First-principles data

| Crystal | Symmetry | Functional | Result |
|---|---|---|---|
| Na5Li3Br8 | R-3m, no. 166 | DFT (r2SCAN) | shortest Li–Br bond length 2.82 angstrom; shortest Na–Br bond length 2.89 angstrom |
| La2AlSiBr2 | P3m1, no. 156 | r²SCAN+rVV10 | volume 29 Å^3/atom |